DFT results

orthorhombic intermetallic VPd2Au (space group Cmcm) / r2SCAN / DOS at EF with SOC 0.69 per eV per atom
cubic cesium selenide Cs2Se (space group Fm-3m) / GAM / average volume per atom 54.3 A^3/atom
Mg2Ir2Ga (space group Immm) / r2SCAN / reflectivity at 450 nm 49 % / reflectivity at 550 nm 55 % / reflectivity at 633 nm 59 % / reflectivity at 650 nm 59 %
B2 ScIr (space group Pm-3m) / PBEsol+SOC / highest phonon energy ħω_max 43 meV
rhombohedral ordered LaTe0.75S0.25 (space group R-3m) / r²SCAN+rVV10 / resistivity–mean free path product along the worst axis 34.1 ×10⁻¹⁶ Ω m²
monoclinic sodium copper iron fluoride Na2CuFeF7 (space group Cc) / r²SCAN+U / splitting between the top valence band and the next same-spin band 0.00 eV
Ga2AlAs2P (space group Imm2) / r2SCAN / average volume per atom 21.9 A^3/atom
monoclinic intermetallic PdGa2Sn (space group P2_1/m) / r2SCAN / electric field gradient Vzz at Pd -2.95 ×10²¹ V/m² / ηQ(Pd) 0.28 / absolute value of the nuclear quadrupole coupling constant of palladium 47.0 MHz / highest NQR transition frequency for Pd 13.9 MHz / electric field gradient Vzz at Ga 4.76 ×10²¹ V/m² / ηQ(Ga) 0.73
orthorhombic strontium indium phosphide Sr3In2P4 (space group Pnnm), Sr_In center / r²SCAN+rVV10 with HSE06 band edges / acceptor ionization energy (0/−1) 0.02 eV / (0/−1) acceptor level below the conduction band 1.31 eV
monoclinic C16H16BrNO4 (space group Cc) / r²SCAN+rVV10 / hole mass along the b-axis 6.9 mₑ / effective mass of holes at 11° to the c-axis 10 mₑ / hole mass 11° off the bc-plane normal 19 mₑ
Mg2CuAlSe4 (space group I-42m) / vdW-DF / me* 0.17 mₑ
rhombohedral iridium selenide Ir2Se3 (space group R-3c) / HSE06 / computed minimum direct energy gap 1.52 eV / computed fundamental gap including spin–orbit effects 1.07 eV / computed minimum direct band gap with spin-orbit coupling 1.32 eV
trigonal Bi2 S1 Sn2 Te4 (space group P-3m1) / HSE06 / computed bandgap energy 0.67 eV
MgPd8Au2 (space group C2/m) / HSE06 / computed bandgap energy 0.00 eV
trigonal Ge3 Se1 Te2 (space group P3m1) / rev-vdW-DF2 / incompressibility 38 GPa
rhombohedral intermetallic LaPd2Ga (space group R-3m) / r2SCAN / computed bandgap energy 0.00 eV
orthorhombic strontium manganese phosphide SrMn4P2 (space group Cmmm) / r2SCAN / electric field gradient Vzz at Sr -2.22 ×10²¹ V/m² / ηQ(Sr) 0.13 / absolute value of the nuclear quadrupole coupling constant of strontium 16.3 MHz / highest NQR transition frequency for Sr 2.72 MHz / electric field gradient Vzz at P -0.75 ×10²¹ V/m² / ηQ(P) 0.13
monoclinic Na1 O7 P2 Sc1 (space group P2_1/c) / r2SCAN / mean net atomic charge of Na from Bader analysis 0.91 e / mean net atomic charge of Sc from Bader analysis 2.23 e / mean net atomic charge of P from Bader analysis 3.89 e / mean net atomic charge of O from Bader analysis -1.56 e
C12H12BiI3N2 (space group P-1) / r²SCAN+rVV10 / ΔE(VB1–VB2) 0.08 eV
monoclinic Na2 O1 S2 Ti1 (space group P2_1/c) / r2SCAN / shear modulus G 17.5 GPa / Young's modulus of elasticity 44.2 GPa / Poisson's ratio ν 0.27 / crystallographic density Dx 2.35 g/cm3 / bulk modulus 30.6 GPa / elastic anisotropy index Aᵁ 0.39
monoclinic intermetallic Mg2Cu2Ga3 (space group C2/m) / SevenNet-l3i5 (machine-learned potential) / lowest zone-center optical phonon frequency (negative if imaginary) 58.88 cm-1
tetragonal intermetallic FeCoNi2 (space group I4/mmm) / r2SCAN / resistivity–mean free path product along the worst axis 9.23 ×10⁻¹⁶ Ω m² / degree of transport spin polarisation 60 %
orthorhombic intermetallic Ca4ZnGa3 (space group Pmm2) / r2SCAN (remark: metallic, and in good metals electrons carry most of the heat) / κel at 300 K from the Wiedemann–Franz relation 14 W/m·K / bulk modulus divided by modulus of rigidity 1.58 / speed of longitudinal sound waves 4.36 km s⁻¹ / S-wave velocity VS 2.56 km s⁻¹ / average speed of sound 2.84 km s⁻¹ / ΘD 286 K / minimum lattice thermal conductivity 0.60 W/m·K
orthorhombic Br2 Ge1 Se1 (space group Pnna) / r²SCAN+rVV10 / me* 0.53 mₑ
P213 CoSi(100) on Fm-3m KCl(100), fit 2 / r²SCAN+rVV10 (remark: this method failed a lab check: work of separation) / work of separation (WoS) 0.383 J/m^2
WMoO6 (space group Amm2), Mo on W's site / r²SCAN with HSE06 band edges / number of unpaired electrons in the +3 charge state 1 / number of unpaired electrons in the +2 charge state 0.00 / number of unpaired electrons in the 0 charge state 0.00
cubic cadmium selenide (110)/chalcopyrite silver aluminum telluride (110) junction / r²SCAN+rVV10 / work of separation (WoS) 0.887 J/m^2 / d_min (film–substrate) 2.43 angstrom / interface dipole Δ -0.0400 eV
L12 Cu3Ag (space group Pm-3m) / OFR2 / electronic DOS in a window of about ±0.2 eV centered on the Fermi energy 0.335 states/eV per atom / average band velocity magnitude at EF 8.861 10⁵ m/s
rhombohedral bismuth copper fluoride BiCuF6 (space group R-3) / r²SCAN+U / convex hull distance ΔE_hull 33 meV per atom / crystallographic density Dx 5.64 g/cm3 / formation energy with SOC -1.997 eV/atom
tetragonal Nb4N5(001) on a cubic RuGe(100) substrate / r²SCAN+rVV10 with HSE06 band edges (remark: this method failed a lab check: a barrier's change between two metals on one substrate) / n-SBH 0.349 eV / p-SBH 0.200 eV
CuAu-I ordered InGaAs2 (space group P-4m2), Be on Ga's site next to C on As's site, an ordered alloy / r2SCAN / energy of the lowest-lying structure found with net charge -2 and pair distance 4.84 Å, referenced to the closest pair -0.21 eV / energy of the lowest-lying structure found with net charge -2 and pair distance 5.01 Å, referenced to the closest pair -0.20 eV
rhombohedral bismuth tin telluride Bi2Sn3Te6 (space group R-3m) / r²SCAN+rVV10 / number of electrons in occupied 6s states per Bi atom 2.0 / Bi 6s-band center vs. VBM (occupied states) -11.30 eV / number of electrons in occupied 6p states per Bi atom 2.6 / number of electrons in occupied 5s states per Sn atom 1.9 / Sn 5s-band center vs. VBM (occupied states) -6.32 eV / number of electrons in occupied 5p states per Sn atom 2.0